Simulation summary

Crystal & Space group & Case & measured & Theory & Remark & Result \\
\hline
Sr3CoTaO7 & I4mm, #107 & - & - & r2SCAN+U & the magnetic order is undecided & highest magnetic moment on any atom 2.91 μ_B; magnetisation μ$_{0M}$ 0.00 T \\
Ba$_2$BiNbO$_6$ & R-3 & free holes & - & HSE06+SOC & - & largest ratio of power factor to scattering time at 300 K 11 ×10¹⁰ W/(m K² s); largest ratio of power factor to scattering time at 600 K 31 ×10¹⁰ W/(m K² s); largest ratio of power factor to scattering time at 900 K 55 ×10¹⁰ W/(m K² s) \\
dittmarite-type NH4NiPO4·H2O & - & - & - & r2SCAN+U+rVV10 & - & electron occupation of the 2p subshell per nitrogen atom 4.2; mean energy of the filled nitrogen 2p states measured from the valence band edge -7.39 eV; electron occupation of the 1s subshell per hydrogen atom 0.4; mean energy of the filled hydrogen 1s states measured from the valence band edge -7.62 eV; electron occupation of the 3d subshell per nickel atom 8.2; mean energy of the filled nickel 3d states measured from the valence band edge -2.20 eV \\
Ba$_2$TaN$_3$ & C2/c & neutral missing Ba atom, 8f site at (0.25, 0.2, 0.86), Ba-rich conditions & - & r2SCAN & - & formation enthalpy 5.6 eV \\
zircon-type scandium vanadate & I4$_1$/amd & missing vanadium atom & - & r2SCAN with HSE06 band edges & further charges may be stable & E$_{ZPL}$ (electron capture, initial charge +2) 2.34 eV \\
lithium tantalate & R-3c & - & LiTaO3 (R3c): refractive index = 2.1834 (single crystal, at 600 nm), electronic permittivity = 4.53 (single crystal, along c, 300 K, infrared reflectivity fit), size of the birefringence = 0.002 (stoichiometric composition) & r2SCAN shifted to the HSE06 gap & - & long-wavelength refractive index 2.11; electronic dielectric constant 4.47; real refractive index (589 nm) 2.17; optical anisotropy Δn in the long-wavelength limit 0.045; birefringence value (Δn) at λ = 589 nm 0.053; Abbe number (ν$_d$) 27 \\
Sr$_2$Cu$_3$O$_5$ & Cmmm & substitutional In on the Sr site, 1/8 substitution & - & optB88-vdW & - & electronic density of states near the Fermi level (within about 0.4 eV) 0.264 states/eV per atom \\
AgZnInSe$_3$ & Cm & - & - & r2SCAN+rVV10 and r2SCAN & signs depend on the cell's orientation & piezoelectric matrix element d$_{31}$ (strain-charge form) -1.0 pC/N; piezoelectric matrix element d$_{32}$ (strain-charge form) 2.3 pC/N; piezoelectric matrix element d$_{33}$ (strain-charge form) -1.6 pC/N; piezoelectric matrix element d$_{35}$ (strain-charge form) -5.2 pC/N \\
a-Zr-Nb-La-O (cation ratio Zr:Nb:La = 50:30:20) & - & - & - & r2SCAN+rVV10 & a learned potential made the glass & optical relative permittivity ε$_{opt}$ 4.72; static relative permittivity 25.0 \\
C$_5$H$_7$BrO$_2$Pd & P-1 & - & - & r2SCAN+rVV10 shifted to the HSE06 gap & - & long-wavelength refractive index 1.84; electronic dielectric constant 3.40; real refractive index (589 nm) 1.90; optical anisotropy Δn in the long-wavelength limit 0.233; birefringence value (Δn) at λ = 589 nm 0.285; Abbe number (ν$_d$) 20 \\
SrCoAl$_2$ & Cmcm & - & - & r2SCAN & - & real part of the relative permittivity at 633 nm -3.6; ε″(633 nm) 11 \\
Be$_2$SnSiAs$_4$ & I-4 & - & - & r2SCAN+SOC & The undoped crystal's own electrons and holes change the coefficient by 10 μV/K or more up to 10¹⁸ per cm³ at 900 K, and the second set's often at heavier doping and lower temperature too. Those values hang on the gap, and on giving electrons and holes the same relaxation time. r2SCAN usually makes a gap too narrow. HSE06 gives these bands a gap of 1.20 eV & S$_a$ (undoped, 600 K) -66 μV/K; S$_a$ (undoped, 900 K) -28 μV/K; intrinsic c-axis thermopower at 600 K 321 μV/K; intrinsic c-axis thermopower at 900 K 292 μV/K \\
Ti$_8$N$_3$O & C2/m & - & - & PBEsol & - & electronic density of states near the Fermi level (within about 0.4 eV) 0.760 states/eV per atom \\
AgNiScF6 & P-31c & - & - & r2SCAN+U & - & shear modulus μ 15.9 GPa; Young's modulus of elasticity 43.4 GPa; Poisson's ratio ν 0.36; density 4.24 g/cm³; modulus of hydrostatic compression 44.1 GPa; A^U 1.3 \\
chromium nitride & I4$_1$md & - & - & r2SCAN & - & absorption cross section per particle volume (C$_{abs}$/V) for a small sphere immersed in water, 400 to 700 nm 12 μm²/μm³; absorption cross section per particle volume (C$_{abs}$/V) for a small sphere immersed in water, 700 to 1350 nm 4.9 μm²/μm³ \\
BaCa$_2$Mg$_2$Ga$_2$ & R-3m & - & - & r2SCAN & - & Ba-5d N(E$_F$) per eV per Ba atom 0.43; Ca-3d N(E$_F$) per eV per Ca atom 0.39; Ga-4s N(E$_F$) per eV per Ga atom 0.005; Ga-4p N(E$_F$) per eV per Ga atom 0.48 \\
K$_2$CdPb & Cmcm & temperature: 300 K & - & r2SCAN & - & 3rd-order/2nd-order force ratio in percent for thermal displacements with classical statistics 28; percent 4-phonon contribution to τ⁻¹ of heat-carrying phonons 12; percent of lattice heat conduction due to interband phonon tunneling 11 \\
CrIr$_3$(1 1 1) & Pm-3m & thickness t = 8.7 Å & - & LDA (VWN) & - & electronic density of states near the Fermi level (within about 0.2 eV) 1.101 states/eV per atom; spin polarization around the Fermi energy 16.64 %; largest single-site spin moment (m$_{max}$) 1.297 μ_B \\
β-stannous fluoride(1 0 1) & - & top layer Sn, then F & - & r2SCAN & - & mean tensile surface stress (τ$_{11}$ + τ$_{22}$)/2 0.2 N/m \\
iron-hafnium-boron-phosphorus metallic glass (55 at.% Fe, 17 at.% Hf, 8 at.% B and 20 at.% P) & - & - & - & r2SCAN & a learned potential made the glass & specific heat capacity in the harmonic approximation at 100 K 0.186 J/(g K); specific heat capacity in the harmonic approximation at 150 K 0.251 J/(g K); specific heat capacity in the harmonic approximation at 200 K 0.288 J/(g K); specific heat capacity in the harmonic approximation at 250 K 0.311 J/(g K); specific heat capacity in the harmonic approximation at 300 K 0.325 J/(g K); specific heat capacity in the harmonic approximation at 400 K 0.341 J/(g K) \\
CaLa$_3$Ni$_8$ & R3m & - & - & r2SCAN & - & reflection dip wavelength λ$_{dip}$ 570 nm; reflectivity at the dip wavelength 52 % \\
K$_2$CaZrSe$_4$ & P2/m & - & - & r2SCAN+rVV10 & - & energy above the convex hull 22 meV atom⁻¹; cohesive energy (E$_{coh}$) 4.38 eV/atom; density 3.96 g/cm³ \\
Zr3V3N & Fd-3m & - & - & r2SCAN & - & Zr-4d N(E$_F$) per eV per Zr atom 0.57; V-3d N(E$_F$) per eV per V atom 1.01; N-2p N(E$_F$) per eV per N atom 0.063 \\
C18H10FeN6Ni & Pnnm & - & - & r2SCAN+rVV10 & - & m$_h$* along c 2.1 m_0; hole effective mass along a 2.5 m_0 \\
CaB$_4$S$_7$ & Pmn2$_1$ & substitutional N on the S site, site multiplicity 4, Wyckoff letter b, coordinates 0.24, 0.84, 0.51 & - & r2SCAN with HSE06 band edges & further charges may be stable & acceptor ionization energy (0/-) 0.59 eV; acceptor level (0/-) below E$_c$ 3.19 eV \\
Bi$_2$MgO$_4$ & C2/m & - & - & r2SCAN & - & conduction-band effective mass 6° off the bc-plane normal 0.33 m_0; effective electron mass in the b direction 0.40 m_0; effective mass of electrons at an angle of 6° to the crystallographic c axis 1.3 m_0 \\
LiBaB$_3$S$_6$ & Cc & - & - & r2SCAN & - & average second-order on-site IFC of Li atoms 35 N/m; average second-order on-site IFC of Ba atoms 62 N/m; average second-order on-site IFC of B atoms 323 N/m; average second-order on-site IFC of S atoms 204 N/m \\
In$_2$Se$_2$S & C2/m & free holes & - & r2SCAN+SOC & - & largest ratio of power factor to scattering time at 300 K 27 ×10¹⁰ W/(m K² s); largest ratio of power factor to scattering time at 600 K 40 ×10¹⁰ W/(m K² s); largest ratio of power factor to scattering time at 900 K 48 ×10¹⁰ W/(m K² s) \\
Ba3AgRu2O9 & P-3m1 & - & - & r2SCAN & - & Ag-4d N(E$_F$) per eV per Ag atom 0.54; Ba-5d N(E$_F$) per eV per Ba atom 0.069; Ru-4d N(E$_F$) per eV per Ru atom 1.27; O-2p N(E$_F$) per eV per O atom 0.44 \\
AuScTe$_2$ & P-42$_1$m & - & - & r2SCAN and r2SCAN+rVV10 & - & electronic dielectric constant 16.4; ε$_{ionic}$ 7.98; refractive index n 4.05; birefringence 0.459; reflectance in the transparent region below the gap 0.365; α$_{el}$ 20.5 Å³ per formula unit \\
SrPtCuAs$_2$(1 0 0) & P4/nmm & thickness t = 4.3 Å & - & PBEsol & - & surface energy γ 0.8 J/m^2 \\
CuCr2PuO8 & Cmmm & - & - & r2SCAN+U & - & Cu spin moment magnitude (with SOC) 0.84 μ_B; Cr spin moment magnitude (with SOC) 1.98 μ_B; Pu spin moment magnitude (with SOC) 2.18 μ_B; total spin mag. moment incl. SO coupling 4.91 μB per formula unit \\